{"formula": "Ti₄Pd₃Zn₂", "sg": "P-3m1", "xc": "DFT-r2SCAN", "states at the Fermi level [per eV per atom]": 0.50}
{"formula": "MgPtO₃", "sg": "R3c", "case": "electron transport", "xc": "HSE06 with spin–orbit coupling", "Seebeck coefficient at 300 K (doping 1e+18 per cm³) [μV/K]": -682, "Seebeck coefficient at 300 K (doping 1e+19 per cm³) [μV/K]": -485, "Seebeck coefficient at 300 K (doping 1e+20 per cm³) [μV/K]": -290, "Seebeck coefficient at 300 K (doping 1e+21 per cm³) [μV/K]": -122}
{"formula": "Ba3Fe2WO9", "sg": "P-3m1", "case": "at 600 K", "xc": "r2SCAN+U", "frequency below which heat is carried (50%) [cm-1]": 65, "frequency below which heat is carried (90%) [cm-1]": 303}
{"formula": "MgZn₇O₈(11-20)", "sg": "P3m1", "case": "outermost layer Zn₄O₄, subsurface MgZn₃O₄, from the bulk band edges", "xc": "DFT-r2SCAN", "surface ionization energy [eV]": 6.3}
{"formula": "La₃AlO₆", "sg": "Cmc2₁", "case": "N-for-O substitution (NO), Wyckoff site 4a, x = 0, y = 0.45, z = 0.69", "xc": "r2SCAN with HSE06 band edges", "remark": "further charges may be stable", "emission width at 300 K (electron capture at charge 0) [eV]": 0.67}
{"formula": "SrLa₄ON₄", "sg": "I4/m", "xc": "DFT-r2SCAN", "elastic constant (C16) [GPa]": -3.8}
{"formula": "Hg₂CdSe₂S", "sg": "Cmc2₁", "xc": "r2SCAN+rVV10", "bulk over shear modulus": 4.24, "longitudinal sound speed [km/s]": 3.23, "transverse sound speed [km/s]": 1.37, "mean sound speed [km/s]": 1.55, "Debye temperature [K]": 152, "minimum lattice thermal conductivity [W/(m K)]": 0.36}
{"formula": "amorphous Hf0.5Si0.5O1.22N0.52 on GaN", "xc": "r2SCAN with hybrid band edges", "remark": "a learned potential made the glass; this method failed a lab check: barrier for electrons", "electron barrier [eV]": 2.197}
{"formula": "Hf₅Nb₇TeS₅", "sg": "P4mm", "xc": "DFT-r2SCAN", "volume [Å³/atom]": 19}
{"formula": "wurtz-kesterite Li₂ZnSnSe₄", "xc": "DFT-r2SCAN", "energy above hull [meV/atom]": 0.0, "cohesive energy [eV/atom]": 3.20, "density [g/cm³]": 4.28, "formation energy with spin-orbit coupling [eV/atom]": -0.949, "measured": "density = 4.362 g/cm³ (monoclinic, calculated from X-ray cell)"}
{"formula": "Fe₃₂O₃₅", "sg": "P1", "xc": "r2SCAN+U", "formation energy [eV/atom]": -1.5}
{"formula": "Co₀.₈₆Y₀.₁₄ amorphous alloy", "xc": "DFT-r2SCAN", "remark": "a learned potential made the glass", "density [g/cm³]": 7.811, "formation energy [eV/atom]": 0.032}
{"formula": "RbAgZrSe₂S", "sg": "P2₁/m", "xc": "r2SCAN+rVV10", "band centre from the valence band top (filled shells, Se 4p) [eV]": -2.62, "electrons per atom (filled shells, S 3p)": 4.8, "band centre from the valence band top (filled shells, S 3p) [eV]": -3.17}
{"formula": "KTl₂GaCl₆", "sg": "P-3m1", "xc": "r2SCAN+rVV10", "volume [Å³/atom]": 31}
{"formula": "half-Heusler HfNiSn", "sg": "F-43m", "xc": "DFT-r2SCAN", "remark": "signs depend on the cell's orientation", "piezoelectric strain coefficient (d14) [pC/N]": -0.8}
{"formula": "Ir7Zn", "sg": "Fm-3m", "xc": "SevenNet-0 (machine-learned potential)", "volume [Å³/atom]": 15}
{"formula": "BaCu₂Ga₃", "sg": "Cmcm", "xc": "DFT-r2SCAN", "quadrupole coupling size (Cu) [MHz]": 8.56, "highest NQR line (Cu) [MHz]": 4.67}
{"formula": "nickel dioxide", "sg": "P6₃mc", "case": "ε_biax = +0.75% in the (0001) plane", "xc": "rVV10", "remark": "doubtful: it relaxed to a cell whose proportions differ from the given one's by over 8%", "lowest optical phonon at the zone centre (negative if imaginary) [cm⁻¹]": 37.09}
{"formula": "Ta₂Se₃", "sg": "P2₁/m", "case": "ε_biax = -2.4% in the (100) plane", "xc": "MACE-MPA-0 (machine-learned potential)", "lowest optical phonon at the zone centre (negative if imaginary) [cm⁻¹]": 67.83}
{"formula": "FeNi₂", "sg": "Cmcm", "xc": "DFT-r2SCAN", "states at the Fermi level per eV per atom of its element (Fe 3d)": 0.76, "states at the Fermi level per eV per atom of its element (Ni 3d)": 0.94}
{"formula": "ScZrZnAl", "sg": "P4mm", "xc": "DFT-r2SCAN", "field gradient Vzz (Sc) [×10²¹ V/m²]": -0.29, "field gradient's asymmetry (Sc)": 0.00, "quadrupole coupling size (Sc) [MHz]": 1.54, "highest NQR line (Sc) [MHz]": 0.331, "field gradient Vzz (Zr) [×10²¹ V/m²]": 1.67, "field gradient's asymmetry (Zr)": 0.00}
{"formula": "manganese tetraboride", "sg": "Pnnm", "case": "calculated at 600 K", "xc": "DFT-r2SCAN", "cubic forces at classical thermal displacements percent of harmonic": 19, "four phonon percent of heat carrying phonons scattering": 8, "tunnelling percent of conductivity": 1}
{"formula": "V₃MnRu₂", "sg": "P4/mmm", "xc": "DFT-r2SCAN", "quadrupole coupling size (Ru) [MHz]": 3.98, "highest NQR line (Ru) [MHz]": 1.19}
{"formula": "AcCrO4", "sg": "I41/amd", "xc": "r2SCAN+U", "energy above hull [meV/atom]": 34, "density [g/cm³]": 5.90, "formation energy with spin-orbit coupling [eV/atom]": -2.789}
{"formula": "Ir₄Co", "sg": "I4/m", "xc": "DFT (LDA)", "calculated band gap [eV]": 0.0}
{"formula": "spinel manganese ferrite(100)", "sg": "Fd-3m", "case": "outermost layer half a plane of Mn, subsurface 2 O, from the bulk band edges", "xc": "r2SCAN+U", "surface electron affinity [eV]": 4.0}
{"formula": "alpha-bismuth triborate", "xc": "RPBE", "remark": "it relaxed far from the starting structure", "isotropic shear modulus [GPa]": 23.3, "isotropic Young's modulus [GPa]": 60.0, "isotropic Poisson's ratio": 0.289, "elastic constant C11 [GPa]": 135, "elastic constant C12 [GPa]": 66.6, "elastic constant C13 [GPa]": 54.8}
{"formula": "K4Hf5O12", "sg": "P-3m1", "xc": "an optimally tuned hybrid with spin-orbit coupling", "calculated band gap [eV]": 5.7}
{"formula": "Bi₂Si₂O₇(001)", "sg": "C2/m", "case": "outermost layer half a plane of Bi, subsurface 3 O", "xc": "DFT-r2SCAN", "surface energy [J/m2]": 0.5}
{"formula": "InSeF", "sg": "P6₃mc", "xc": "SCAN", "calculated smallest direct gap [eV]": 0.538}
{"formula": "nickel fluorosilicate", "sg": "R-3", "xc": "r2SCAN+U", "shear modulus [GPa]": 46.2, "Young's modulus [GPa]": 103, "Poisson ratio": 0.11, "density [g/cm³]": 3.86, "hydrostatic bulk modulus [GPa]": 39.5, "universal anisotropy index": 2.7}
{"formula": "SrAu₂P₄", "sg": "Fddd", "xc": "HSE06 with spin–orbit coupling", "undoped Seebeck coefficient with scattering by density of states (300 K) [μV/K]": -252, "undoped Seebeck coefficient with scattering by density of states (600 K) [μV/K]": 58, "undoped Seebeck coefficient with scattering by density of states (900 K) [μV/K]": 142}